Computed values

[DFT-PBEsol] Sr4Al3GaGe4 (P-6m2): volume of the conventional unit cell (12 atoms) = 295.2 Å³